DFT results

1. C2GaTi3 MAX phase: PET-OMAD-S (machine-learned potential) (remark: without LO-TO splitting) highest phonon wavenumber at q = 0 (without LO–TO splitting) 665 1/cm
2. AsCdP (space group I2_12_12_1, no. 24), temperature: 300 K: r²SCAN upper cut-off frequency enclosing 50% of the integrated spectral thermal conductivity κ(ω) for 100 nm grains 51 1/cm, upper cut-off frequency enclosing 90% of the integrated spectral thermal conductivity κ(ω) for 100 nm grains 108 1/cm